Calculated properties

Q: What does PET-OMat-S (machine-learned potential) give for ZrTi₃O₈ (C222)?
A: The volume of the unit cell is 298.5 Å³ and the number of formula units Z is 2.

Q: What does r²SCAN+rVV10 give for SnY4S7 (P-3m1)?
A: The volume of the unit cell is 302.9 Å³ and the number of formula units Z is 1.